Within r²SCAN+D3(BJ), AlCuTa [Imma] is found to have a cell volume V (Z = 4) of 169.1 Å³.
Mn$_2$Ni$_3$Sn$_2$ [P$\bar{4}$m2] was studied in r²SCAN, where its cell volume V (7 atoms) equals 105.4 Å³ and its volume per atom equals 15.06 Å³.
Within r²SCAN, KPt4B4 [I4/m] is found to have a cell volume V (18 atoms) of 248.6 Å³ and a volume per atom of 13.81 Å³.
BiHgS$_4$Sc [C2/m] was studied in r²SCAN, where its cell volume V equals 657.4 Å³, its number of formula units Z equals 4 and its volume per atom equals 23.48 Å³.
Within r²SCAN+rVV10, C$_7$H$_7$NO$_2$ [P2$_1$] is found to have a cell volume V of 296.5 Å³, a number of formula units Z of 2 and a volume per atom of 8.720 Å³.
GeSmTi [I4/mmm] was studied in r²SCAN (remark: doubtful: the cell isn't fully relaxed), where its cell volume V (12 atoms) equals 272.6 Å³ and its volume per atom equals 22.72 Å³.
C$_2$H$_6$Cl$_5$TaTe [Cmc2$_1$] was studied in r²SCAN+rVV10, where its cell volume V (Z = 4) equals 1038 Å³ and its volume per atom equals 17.30 Å³.
Within r²SCAN, Ag5Al4 [Cmcm] is found to have a cell volume V of 589.7 Å³ and a number of formula units Z of 4.
CeN$_4$Pu$_2$ [Fd$\bar{3}$m] was studied in r²SCAN, where its cell volume V (Z = 8) equals 927.4 Å³ and its volume per atom equals 16.56 Å³.
Ta [Im-3m] was studied in r²SCAN, where its cell volume V (2 atoms) equals 36.10 Å³.
Within r²SCAN, B$_4$Hf$_4$SSn [P$\bar{6}$m2] is found to have a cell volume V of 136.1 Å³ and a number of formula units Z of 1.
Within SevenNet-0 (machine-learned potential), AsCuGeTe [R3m] is found to have a cell volume V (hexagonal axes) of 303.8 Å³ and a number of atoms in the cell of 12.
Within PET-MAD-S 1.6 (machine-learned potential), AsIn$_3$P$_2$ [P3m1] is found to have a cell volume V of 159.6 Å³ and a number of formula units Z of 1.
Ag$_2$AsPbSr$_2$ [P$\bar{6}$m2] was studied in MACE-MPA-0 (machine-learned potential), where its cell volume V (6 atoms) equals 170.9 Å³ and its volume per atom equals 28.48 Å³.
S$_4$TiZr [R$\bar{3}$m] was studied in GGA-PBEsol, where its cell volume V (hexagonal axes) equals 308.3 Å³ and its number of formula units Z equals 3.
HgIn$_2$P$_4$Sn [I$\bar{4}$2m] was studied in HSE, where its cell volume V (16 atoms) equals 408.2 Å³ and its volume per atom equals 25.51 Å³.
BrClI$_6$Mg$_4$ [Cm] was studied in r²SCAN+D3(BJ), where its cell volume V equals 775.4 Å³ and its number of atoms in the cell equals 24.
Within r²SCAN, CuRu$_2$Sc$_3$ [Cmmm] is found to have a cell volume V (12 atoms) of 197.5 Å³ and a volume per atom of 16.45 Å³.
Within r²SCANh, CsTlGeCl5Br [Imm2] is found to have a cell volume V of 524.1 Å³ and a number of formula units Z of 2.
Within MACE-MPA-0 (machine-learned potential), Ag$_3$BiMg$_2$O$_6$ [C2/m] is found to have a cell volume V of 340.0 Å³ and a number of formula units Z of 2.
Al$_6$TaW$_4$ [Amm2] was studied in r²SCAN, where its cell volume V equals 337.6 Å³, its number of atoms in the cell equals 22 and its volume per atom equals 15.34 Å³.
Within r²SCAN, platinum (Pt) [Fm$\bar{3}$m] is found to have a cell volume V of 61.14 Å³ and a number of atoms in the cell of 4.
Within GGA-PBE, rock-salt ScAs [Fm-3m] is found to have a cell volume V (Z = 4) of 165.4 Å³.
Within HSE, As$_4$P$_4$Sc$_3$Y$_5$ [C2/m] is found to have a cell volume V (Z = 2) of 705.5 Å³.
Within r²SCAN, F$_6$NiSn [R$\bar{3}$] is found to have a cell volume V (hexagonal axes, 24 atoms) of 308.9 Å³.
Hf$_4$P [Pm$\bar{3}$m] was studied in HSE, where its cell volume V equals 113.0 Å³ and its number of formula units Z equals 1.
Within HSE12s, hcp Al [P63/mmc] is found to have a cell volume V (2 atoms) of 32.78 Å³.
Co$_2$CrMo$_4$W$_5$ [C2/m] was studied in GGA-PBEsol, where its cell volume V equals 352.9 Å³ and its number of atoms in the cell equals 24.
Within LDA, chalcopyrite beryllium silicon nitride [I$\bar{4}$2d] is found to have a cell volume V (16 atoms) of 130.9 Å³ and a volume per atom of 8.181 Å³.
SSe$_2$TeZn$_4$ [I$\bar{4}$2m] was studied in MACE-MPA-0+D3(BJ) (machine-learned potential), where its cell volume V equals 371.1 Å³ and its number of formula units Z equals 2.
Within r²SCAN+rVV10, CsAgCdSe2 [P21/c] is found to have a cell volume V (Z = 8) of 1127 Å³ and a volume per atom of 28.17 Å³.
Cu$_6$Y$_2$Zn [P$\bar{3}$m1] was studied in r²SCAN, where its cell volume V equals 141.8 Å³, its number of atoms in the cell equals 9 and its volume per atom equals 15.76 Å³.